{"formula": "Ba3Ca3Ag4", "sg": "Amm2", "xc": "DFT (r2SCAN)", "resistivity times mean free path along worst axis [×10⁻¹⁶ Ω m²]": 34.5}
{"formula": "orthorhombic Ti₆Nb₅Pd", "sg": "Immm", "xc": "DFT (r2SCAN)", "resistivity times mean free path along worst axis [×10⁻¹⁶ Ω m²]": 13.5}
{"formula": "monoclinic NaCa₅O₆", "sg": "C2/m", "xc": "DFT (r2SCAN)", "resistivity times mean free path along worst axis [×10⁻¹⁶ Ω m²]": 38.7, "spin polarisation of current [%]": -98}
{"formula": "tetragonal EuGdH₄", "sg": "P4/mmm", "xc": "DFT (r2SCAN)", "resistivity times mean free path along worst axis [×10⁻¹⁶ Ω m²]": 20.9, "spin polarisation of current [%]": 10}